Compound & Symmetry & Case & Theory & Remark & Result \\
\hline
MgTiPt4Zn2 & P4/mmm & - & r²SCAN & - & principal component of the electric field gradient at the magnesium site 0.37 ×10²¹ V/m²; η_Q(Mg) 0.00; Mg quadrupolar coupling constant C_Q (absolute value) 1.80 MHz; highest zero-field quadrupole resonance frequency of the Mg nuclei 0.541 MHz; principal component of the electric field gradient at the titanium site 0.44 ×10²¹ V/m²; η_Q(Ti) 0.00 \\
C7H8MnN4O3 & P-1 & - & r²SCAN+rVV10 & - & in-plane effective electron mass m*_e,∥ 2.4 m_0; electron density-of-states effective mass 3.5 m_0; effective density of states for electrons at T = 300 K 1.7e+20 cm^-3; gap to the next-higher conduction band in the same spin channel 0.14 eV; spin splitting between the conduction band edges 0.02 eV; hole eff. mass 7.3 m_0 \\
neodymium metaborate & C2/c & B-site Be, 4e site (0, 0.78, 0.25) & r²SCAN with HSE06 band edges & further charges may be stable & ZPL energy for electron capture by the 0 charge state 6.06 eV; lattice reorganization energy λ (e⁻ capture, initial q = 0) 1.18 eV; mean energy of the phonons coupled to electron capture by a center of charge 0 104 meV; Huang–Rhys factor (lower bound) for electron capture in the 0 charge state 11.4; classical barrier for electron capture by multiphonon emission at a center of charge 0 5.04 eV; luminescence band maximum for radiative capture of an electron by the defect with charge 0 4.88 eV \\
Sc2Ni2Ag & P4/mbm & - & r²SCAN & - & real part of the dielectric constant at a wavelength of 633 nm -3.7; imaginary relative permittivity (2nk) at 633 nm 16 \\
Li3BaYMg2Sb4 & P3m1 & temperature: 600, bands: hse06, carriers: electrons, doping: 19 & AMSET without the carriers' screening of phonons (r²SCAN's bands fitted to HSE06's, with spin-orbit coupling) & - & Seebeck coefficient calculated with AMSET at 600 K and an electron concentration of 10¹⁹ cm⁻³ -435 μV K⁻¹; AMSET-calculated power factor (PF) at 600 K, maximised over electron concentration 21.0 μW/(cm K²); AMSET power factor at 600 K and optimal electron doping along the most favourable axis 31.5 μW/(cm K²); ratio of the maximum n-type power factor along the best axis to the worst-axis power factor at the same carrier concentration (AMSET, 600 K) 1000; ZT at optimal n-type doping (T = 600 K, assumed κ_L) 0.83 \\
Nb2IrS6 & C2/m & - & r²SCAN+rVV10 & - & shortest Ir–S bond length 2.32 angstrom; shortest Nb–S bond length 2.47 angstrom \\
ZrTeSe & P-3m1 & - & r²SCAN+D3(BJ) & - & elastic constant C33 37.05 GPa; elastic constant C44 12.13 GPa; VRH Poisson's ratio 0.218 \\
Ga4Al3P4As3 & R3m & Pb substituting for Al (site 3 of 3), 1 in 9 & HSE & - & calculated HOMO-LUMO energy gap ΔE_HL 0.000 eV \\
PdSi(101)/NaI(110) interface, coincidence cell 2 & - & - & r²SCAN+rVV10 & - & shortest interatomic distance across the interface 2.85 angstrom; interface dipole 1.05 eV \\
VNi2Bi & Cmcm & - & r²SCAN & - & enthalpy of formation -0.05 eV atom⁻¹ \\
strontium indium sulfide & Cccm & - & r²SCAN and r²SCAN+rVV10 & - & ε_s 9.9 \\
Be2SSe & I-42d & -3% biaxial strain in the (100) plane & HSE & doubtful & electron band mass 0.34 m_0 \\